{"compound": "orthorhombic Ti3ZnN", "space_group": "Cmcm", "system": "compare: mixture", "method": "DFT (LDA)", "V_LDA [Å3/atom]": 12.85, "LDA-calculated formation enthalpy ΔH_f at 0 K [eV per atom]": -1.086}